Formula	Space group	Functional	Remark	Result	experimental value
BiRu2O5	P2_1/c	r²SCAN+rVV10	-	ρ 8.99 g/cc; energy relative to competing phases 51 meV/atom; cohesive energy 4.95 eV/atom; density of states at the Fermi level 0.39 per eV per atom	-
pyrite-type CdSe2	-	r²SCAN+rVV10	-	ρ 6.14 g/cc; energy relative to competing phases 18 meV/atom; cohesive energy 2.71 eV/atom	-
Be2AlNbN4	I-42m	r²SCAN+rVV10	-	ρ 4.10 g/cc; energy relative to competing phases 101 meV/atom; cohesive energy 5.91 eV/atom	-
RbCuPdF5	Imma	r²SCAN	-	ρ 4.69 g/cc	-
Ag2Al2Se3S	C2	r²SCAN	-	ρ 4.73 g/cc; energy relative to competing phases 2 meV/atom; cohesive energy 3.72 eV/atom	-
HfMn6Ga2Sn4	P6/mmm	r²SCAN	-	ρ 8.05 g/cc; energy relative to competing phases 20 meV/atom; cohesive energy 3.57 eV/atom; density of states at the Fermi level 0.49 per eV per atom	-
Sn3TeS5	P31m	r²SCAN+rVV10	-	ρ 4.76 g/cc; energy relative to competing phases 32 meV/atom; cohesive energy 3.58 eV/atom	-
ZrSnSi	P4/nmm	r²SCAN	-	ρ 6.41 g/cc; cohesive energy 4.95 eV/atom; density of states at the Fermi level 0.536 per eV per atom	-
amorphous Hf0.83Al0.17O1.77N0.09	-	r²SCAN+rVV10	a learned potential made the glass	mass density 8.80 g/cc	-
NdGeF	Cmcm	r²SCAN	-	ρ 6.98 g/cc; energy relative to competing phases 31 meV/atom; density of states at the Fermi level 0.18 per eV per atom	-
CaSc2O4	Pnma	r²SCAN	-	ρ 3.92 g/cc; energy relative to competing phases -17 meV/atom; cohesive energy 6.76 eV/atom	density = 3.89 g/cm³
Ta2NbIr3Ga3	Amm2	r²SCAN	-	ρ 14.79 g/cc; mean nearest-neighbour distance 2.658 angstrom; unit cell dimension a 2.922 angstrom; lattice parameter b 12.85 angstrom; cell parameter along the c axis 7.415 angstrom; average Ga-site bond length (12 nearest neighbors) 2.812 angstrom	-
amorphous Ta72Zr28 oxide	-	r²SCAN+rVV10	a learned potential made the glass	mass density 7.142 g/cc; tensile modulus 100.046 GPa; mean cationic coordination number ⟨CN⟩ 5.831; average bond length 2.011 angstrom; energy of formation -3.182 eV/atom	-
Sr2Zn3O5	Immm	r²SCAN	-	ρ 5.80 g/cc; energy relative to competing phases 82 meV/atom; cohesive energy 4.32 eV/atom	-
C24H14F12N4O8Rh2	P-1	r²SCAN+rVV10	-	ρ 2.10 g/cc	-
Sc6ZrTe9	P-31m	GGA-PBEsol	-	ρ 5.88 g/cc; energy relative to competing phases 64 meV/atom; density of states at the Fermi level 0.52 per eV per atom	-